DFT results

Sc2MgHf [R-3m] / r2SCAN meta-GGA / reflectance (450 nm) 57 % / reflectance (550 nm) 55 % / reflectance (633 nm) 58 % / reflectance (650 nm) 58 %